Computed values

Crystal & Symmetry & System & Theory & Remark & Result \\
\hline
Ti3Mn4Ga & P4/mmm & - & r²SCAN & - & field gradient Vzz (Ga) -4.96 ×10²¹ V/m²; field gradient's asymmetry (Ga) 0.00; quadrupole coupling size (Ga) 20.5 MHz; highest NQR line (Ga) 10.3 MHz \\
MnFeGe & Pmmn & (001) surface, ending in Mn over Ge & r²SCAN & - & moment within spheres of topmost atoms (Mn) 3.73 μB; moment within spheres of topmost atoms (Fe) 2.58 μB \\
Sc6Ga2N & Fm-3m & -0.5% biaxial strain in the (001) plane & r²SCAN & - & density 4.184 g/cm³; mean distance to the nearest neighbour 2.364 Å; shortest distance from Ga to its first shell of neighbours 3.087 Å; longest distance from Ga to its first shell of neighbours 3.102 Å; strain normal to the (001) plane 0.441 % \\
Nb5Cr & Cmmm & neutral Cr vacancy (V_Cr), 24-atom simulation cell, Cr-rich chemical potentials & r2SCAN+rVV10 & doubtful: it includes the strain energy of another functional's geometry & formation energy 1.98 eV \\
Li2Sb & P-62c & - & r2SCAN+SOC & The undoped crystal's own electrons and holes change the coefficient by 10 μV/K or more up to 10²¹ per cm³ at 300 K, up to 10²¹ at 600 K and up to 10²¹ at 900 K, and the second set's often at heavier doping and lower temperature too. Those values, of which some even have their sign reversed, hang on the overlap, and on giving electrons and holes the same relaxation time. r2SCAN can close a real gap. HSE06 gives these bands no gap & undoped conductivity over relaxation time (a, 300 K) 7.1 ×10¹⁸ per Ω m s; undoped conductivity over relaxation time (a, 600 K) 6.8 ×10¹⁸ per Ω m s; undoped conductivity over relaxation time (a, 900 K) 6.9 ×10¹⁸ per Ω m s; undoped conductivity over relaxation time (c, 300 K) 480 ×10¹⁸ per Ω m s; undoped conductivity over relaxation time (c, 600 K) 500 ×10¹⁸ per Ω m s; undoped conductivity over relaxation time (c, 900 K) 520 ×10¹⁸ per Ω m s \\
CoPdSb2 & P-3m1 & (0001) surface, ending in half a plane of Pd over Sb & r²SCAN & - & outer atoms move out from slab middle (Pd) -0.19 Å \\
SrIn2SnO6 & R3 & (11-20) slab & r²SCAN & - & surface energy 1.24 J/m² \\
Ru2VO6 & P21/c & - & r2SCAN+U & - & density 6.31 g/cm³; energy above competing phases 7 meV/atom; states at Fermi level 0.22 per eV per atom \\